Q: What does r2SCAN meta-GGA give for cubic perovskite KPbBr3 [Pm-3m]?
A: The unit cell volume is 207.4 Å³ and the number of atoms in the cell is 5.

Q: What does SevenNet-0 (machine-learned potential) give for WAgNi4 [F-43m]?
A: The unit cell volume is 302.2 Å³, the number of atoms in the cell is 24 and the volume per atom is 12.59 Å³.

Task: estimate the r2SCAN meta-GGA result for CaBr4 [P-1].
Answer: unit cell volume 319.1 Å³ and number of formula units Z 2

Task: estimate the rev-vdW-DF2 result for Sb2SnTeSe4 [P1].
Answer: unit cell volume 263.2 Å³ and number of atoms in the cell 8

Task: estimate the DFT (PBEsol) result for CdHgSeTe [Pmm2].
Answer: unit cell volume 125.8 Å³ and number of formula units Z 1

Q: What does r2SCAN+rVV10 give for KHg2AuCl8 [P-1]?
A: The unit cell volume (12 atoms) is 335.4 Å³ and the volume per atom is 27.95 Å³.

Q: What does r2SCAN+U+rVV10 give for CsFeO2 [Ima2]?
A: The unit cell volume is 292.0 Å³ and the number of atoms in the cell is 16.

Task: estimate the PET-OMAD-S+D3(BJ) (machine-learned potential) result for GaAl4Sb5 [I-4m2].
Answer: unit cell volume 561.2 Å³ and number of atoms in the cell 20

Task: estimate the r2SCAN+rVV10 result for RbBBrF3 [C2/m].
Answer: unit cell volume 482.4 Å³, number of formula units Z 4 and volume per atom 20.10 Å³

Q: What does PBE+D3 give for CaMgAsI [Pmm2]?
A: The unit cell volume is 143.1 Å³ and the number of atoms in the cell is 4.

Q: What does DFT (PBEsol) give for orthorhombic BiVO4?
A: The unit cell volume is 314.6 Å³, the number of atoms in the cell is 24 and the volume per atom is 13.11 Å³.

Q: What does r2SCAN+rVV10 give for CaLaSbTe [R3m]?
A: The unit cell volume (hexagonal axes) is 405.4 Å³, the number of formula units Z is 3 and the volume per atom is 33.78 Å³.

Task: estimate the DFT (PBEsol) result for HfMoSi2 [Pmm2].
Answer: unit cell volume (Z = 1) 63.21 Å³

Task: estimate the DFT (PBEsol) result for MgInGaSnN4 [Pm].
Answer: unit cell volume 108.9 Å³, number of formula units Z 1 and volume per atom 13.62 Å³

Task: estimate the SCAN result for ZrMo2 Laves phase.
Answer: unit cell volume (24 atoms) 434.6 Å³ and volume per atom 18.11 Å³

Task: estimate the r2SCAN meta-GGA result for Zr5CuPb3 [P6_3/mcm].
Answer: unit cell volume (18 atoms) 393.3 Å³ and volume per atom 21.85 Å³